DFT results

1. Pt₃In₂As (space group Cmcm, no. 63): r2SCAN meta-GGA absorption of a small sphere in water (400 to 700 nm) 19 μm²/μm³, absorption of a small sphere in water (700 to 1350 nm) 5.7 μm²/μm³
2. Y5AuGa2 (space group I4/mcm): r2SCAN meta-GGA absorption of a small sphere in water (400 to 700 nm) 29 μm²/μm³, absorption of a small sphere in water (700 to 1350 nm) 5.2 μm²/μm³
3. Nb₁₂AuAl₃ (space group Pmmm, no. 47): r2SCAN meta-GGA absorption of a small sphere in water (400 to 700 nm) 12 μm²/μm³, absorption of a small sphere in water (700 to 1350 nm) 3.8 μm²/μm³
4. AgAuZn₆ (space group R3̄, no. 148): r2SCAN meta-GGA absorption of a small sphere in water (400 to 700 nm) 9.4 μm²/μm³, absorption of a small sphere in water (700 to 1350 nm) 3.6 μm²/μm³
5. Ba2CaAu3Sn4 (space group P-4m2): r2SCAN meta-GGA absorption of a small sphere in water (400 to 700 nm) 20 μm²/μm³, absorption of a small sphere in water (700 to 1350 nm) 7.5 μm²/μm³
6. Zr₄PTe₄ (space group C2/m, no. 12): r²SCAN+rVV10 absorption of a small sphere in water (400 to 700 nm) 15 μm²/μm³, absorption of a small sphere in water (700 to 1350 nm) 3.4 μm²/μm³
7. Pd₈ZnBi₂ (space group C2/m, no. 12): r2SCAN meta-GGA absorption of a small sphere in water (400 to 700 nm) 17 μm²/μm³, absorption of a small sphere in water (700 to 1350 nm) 4.6 μm²/μm³
8. ZrCu₃Ga (space group P2₁/m, no. 11): r2SCAN meta-GGA absorption of a small sphere in water (400 to 700 nm) 16 μm²/μm³, absorption of a small sphere in water (700 to 1350 nm) 4.9 μm²/μm³
9. BaAg₃Au₂ (space group P6/mmm, no. 191): r2SCAN meta-GGA absorption of a small sphere in water (400 to 700 nm) 40 μm²/μm³, absorption of a small sphere in water (700 to 1350 nm) 6.1 μm²/μm³
10. La2PdGa7 (space group P4mm): r2SCAN meta-GGA absorption of a small sphere in water (400 to 700 nm) 12 μm²/μm³, absorption of a small sphere in water (700 to 1350 nm) 4.1 μm²/μm³
11. Ca₂Pd₄AlGe₃ (space group P4̄m2, no. 115): r2SCAN meta-GGA absorption of a small sphere in water (400 to 700 nm) 35 μm²/μm³, absorption of a small sphere in water (700 to 1350 nm) 5.1 μm²/μm³
12. NbVCP (space group P6̄m2, no. 187): r2SCAN meta-GGA absorption of a small sphere in water (400 to 700 nm) 13 μm²/μm³, absorption of a small sphere in water (700 to 1350 nm) 4.9 μm²/μm³
13. Ta₃Zn₃N (space group Fd3̄m, no. 227): r2SCAN meta-GGA absorption of a small sphere in water (400 to 700 nm) 14 μm²/μm³, absorption of a small sphere in water (700 to 1350 nm) 5.1 μm²/μm³
14. NiP₄ (space group C2/m, no. 12): r2SCAN meta-GGA absorption of a small sphere in water (400 to 700 nm) 17 μm²/μm³, absorption of a small sphere in water (700 to 1350 nm) 7.8 μm²/μm³
15. VNi₄Pd₃ (space group I4/mmm, no. 139): r2SCAN meta-GGA absorption of a small sphere in water (400 to 700 nm) 11 μm²/μm³, absorption of a small sphere in water (700 to 1350 nm) 2.5 μm²/μm³
16. LaAuZn3 (space group I4mm): r2SCAN meta-GGA absorption of a small sphere in water (400 to 700 nm) 24 μm²/μm³, absorption of a small sphere in water (700 to 1350 nm) 4.2 μm²/μm³
17. CaPd4Ag2 (space group I4/mmm): r2SCAN meta-GGA absorption of a small sphere in water (400 to 700 nm) 20 μm²/μm³, absorption of a small sphere in water (700 to 1350 nm) 7.5 μm²/μm³
18. Ca₈As₅S (space group I4̄, no. 82): r²SCAN+rVV10 absorption of a small sphere in water (400 to 700 nm) 3.9 μm²/μm³, absorption of a small sphere in water (700 to 1350 nm) 4.7 μm²/μm³
19. Ac₂Ni₂In (space group Cmmm, no. 65): r2SCAN meta-GGA absorption of a small sphere in water (400 to 700 nm) 17 μm²/μm³, absorption of a small sphere in water (700 to 1350 nm) 5.3 μm²/μm³
20. CaRh₅Sb₂ (space group Immm, no. 71): r2SCAN meta-GGA absorption of a small sphere in water (400 to 700 nm) 19 μm²/μm³, absorption of a small sphere in water (700 to 1350 nm) 4.8 μm²/μm³
21. BaAu₂Si (space group I4̄2d, no. 122): r2SCAN meta-GGA absorption of a small sphere in water (400 to 700 nm) 24 μm²/μm³, absorption of a small sphere in water (700 to 1350 nm) 5.9 μm²/μm³
22. Ba2Zn3Ga (space group Fmmm): r2SCAN meta-GGA absorption of a small sphere in water (400 to 700 nm) 31 μm²/μm³, absorption of a small sphere in water (700 to 1350 nm) 7.2 μm²/μm³
23. LaRhPt₂Ga₄ (space group R3̄m, no. 166): r2SCAN meta-GGA absorption of a small sphere in water (400 to 700 nm) 18 μm²/μm³, absorption of a small sphere in water (700 to 1350 nm) 5.4 μm²/μm³
24. CaPd₂B (space group P6₂22, no. 180): r2SCAN meta-GGA absorption of a small sphere in water (400 to 700 nm) 24 μm²/μm³, absorption of a small sphere in water (700 to 1350 nm) 6.0 μm²/μm³
25. Mg₇Ni₂Cu₂ (space group C2/m, no. 12): r2SCAN meta-GGA absorption of a small sphere in water (400 to 700 nm) 15 μm²/μm³, absorption of a small sphere in water (700 to 1350 nm) 3.8 μm²/μm³
26. ZnInSn₂ (space group P4/mmm, no. 123): r2SCAN meta-GGA absorption of a small sphere in water (400 to 700 nm) 3.6 μm²/μm³, absorption of a small sphere in water (700 to 1350 nm) 0.98 μm²/μm³
27. YAuAl₄ (space group Cmcm, no. 63): r2SCAN meta-GGA absorption of a small sphere in water (400 to 700 nm) 10 μm²/μm³, absorption of a small sphere in water (700 to 1350 nm) 4.0 μm²/μm³
28. ScTiNi (space group Pnma): r2SCAN meta-GGA absorption of a small sphere in water (400 to 700 nm) 13 μm²/μm³, absorption of a small sphere in water (700 to 1350 nm) 4.9 μm²/μm³
29. W₂CrMn₃ (space group R3̄m, no. 166): r2SCAN meta-GGA absorption of a small sphere in water (400 to 700 nm) 8.5 μm²/μm³, absorption of a small sphere in water (700 to 1350 nm) 3.5 μm²/μm³
30. BAM (aluminium magnesium boride): r2SCAN meta-GGA absorption of a small sphere in water (400 to 700 nm) 4.3 μm²/μm³, absorption of a small sphere in water (700 to 1350 nm) 9.8 μm²/μm³
31. CrCoRuGa (space group F-43m): r2SCAN meta-GGA absorption of a small sphere in water (400 to 700 nm) 8.8 μm²/μm³, absorption of a small sphere in water (700 to 1350 nm) 2.7 μm²/μm³
32. MgZr2Ir2 (space group P4/mbm): r2SCAN meta-GGA absorption of a small sphere in water (400 to 700 nm) 13 μm²/μm³, absorption of a small sphere in water (700 to 1350 nm) 7.1 μm²/μm³